Compound; Symmetry; Method; Remark; Result
amorphous Ti74Nb20Bi6 oxide; -; r²SCAN+rVV10; a learned potential made the glass; "lattice vibrational entropy at 300 K 2.16 k_B per atom; zero-point energy (ZPE) 72.9 meV per atom"
ZrNiZn2; F-43m, No. 216; DFT-r2SCAN; -; "energy above the convex hull 50 meV per atom; atomization energy per atom 3.66 eV per atom; N(EF) 0.37 per eV per atom; band value of the electronic specific heat coefficient 3.52 mJ/(mol K²); volumetric mass density 7.93 g cm⁻³"
NdTm3S6; P2_1/m, No. 11; DFT-r2SCAN; -; "vibrational entropy at 50 K 34 J/(mol K); vibrational entropy at 100 K 105 J/(mol K); vibrational entropy at 200 K 230 J/(mol K); vibrational entropy at 298 K 319 J/(mol K); vibrational entropy at 600 K 486 J/(mol K); vibrational entropy at 1000 K 612 J/(mol K)"
Y4MnGe8; Pmm2, No. 25; DFT-r2SCAN; -; "energy above the convex hull 55 meV per atom; atomization energy per atom 4.52 eV per atom; N(EF) 0.32 per eV per atom; band value of the electronic specific heat coefficient 9.9 mJ/(mol K²); volumetric mass density 6.10 g cm⁻³"
Ti2GeO; R3m, No. 160; PBEsol+DMFT; -; Sommerfeld parameter γ 9.548 mJ/(mol K²)
Ba3Al2Ge3; Cmcm, No. 63; DFT-r2SCAN; -; "energy above the convex hull 22 meV per atom; atomization energy per atom 3.70 eV per atom; N(EF) 0.18 per eV per atom; band value of the electronic specific heat coefficient 3.36 mJ/(mol K²); volumetric mass density 4.89 g cm⁻³"
Ir4Ag2B3; Amm2, No. 38; DFT-r2SCAN; -; "energy above the convex hull 21 meV per atom; atomization energy per atom 6.05 eV per atom; N(EF) 0.30 per eV per atom; band value of the electronic specific heat coefficient 6.39 mJ/(mol K²); volumetric mass density 15 g cm⁻³; E_form (SOC) -0.164 eV per atom"
MgPd2Sn; Fm-3m, No. 225; DFT-r2SCAN; -; "vibrational entropy at 50 K 24.0 J/(mol K); vibrational entropy at 100 K 64.0 J/(mol K); vibrational entropy at 200 K 121.2 J/(mol K); vibrational entropy at 298 K 158.8 J/(mol K); vibrational entropy at 600 K 226.8 J/(mol K); vibrational entropy at 1000 K 277.2 J/(mol K)"
RbK3Pt2As2; Pm, No. 6; r²SCAN+rVV10; -; "energy above the convex hull 4 meV per atom; atomization energy per atom 3.28 eV per atom; N(EF) 0.28 per eV per atom; band value of the electronic specific heat coefficient 5.28 mJ/(mol K²); volumetric mass density 5.64 g cm⁻³; E_form (SOC) -0.515 eV per atom"
TiW2CN2; Amm2, No. 38; PBEsol+DMFT; -; Sommerfeld parameter γ 0.588 mJ/(mol K²)
Re3P4; C2/m; DFT-r2SCAN; -; "vibrational entropy at 50 K 8.4 J/(mol K); vibrational entropy at 100 K 39.2 J/(mol K); vibrational entropy at 200 K 109.9 J/(mol K); vibrational entropy at 298 K 165.9 J/(mol K); vibrational entropy at 600 K 279.3 J/(mol K); vibrational entropy at 1000 K 366.1 J/(mol K)"
HfPbO4; Pmmm, No. 47; DFT-PBEsol; -; "lowest optical phonon frequency at Γ (imaginary shown as negative) 45.31 cm^-1; mean linear expansion coefficient α at 300 K 2.115 ppm/°C; overall Grueneisen parameter (T = 300 K) 0.445; isobaric heat capacity at 300 K 119.52 J/(mol K); entropy at 298.15 K 139.68 J/(mol K)"
MgGa; C2/m, No. 12; DFT-r2SCAN; -; "energy above the convex hull 53 meV per atom; atomization energy per atom 2.40 eV per atom; N(EF) 0.32 per eV per atom; band value of the electronic specific heat coefficient 1.52 mJ/(mol K²); volumetric mass density 4.16 g cm⁻³"
Sc2V3Si4; P4_12_12, No. 92; DFT-r2SCAN; -; "energy above the convex hull 0.0 meV per atom; atomization energy per atom 5.31 eV per atom; N(EF) 0.42 per eV per atom; band value of the electronic specific heat coefficient 9.00 mJ/(mol K²); volumetric mass density 4.42 g cm⁻³"
Sc5ZrZn6; Cmmm; DFT-r2SCAN; -; "energy above the convex hull 9 meV per atom; atomization energy per atom 3.27 eV per atom; N(EF) 0.67 per eV per atom; band value of the electronic specific heat coefficient 19.0 mJ/(mol K²); volumetric mass density 5.31 g cm⁻³"
In12Ga7Sn; R-3, No. 148; DFT-r2SCAN; -; "atomization energy per atom 2.51 eV per atom; N(EF) 0.43 per eV per atom; band value of the electronic specific heat coefficient 20.4 mJ/(mol K²); volumetric mass density 6.85 g cm⁻³; E_form (SOC) 0.087 eV per atom"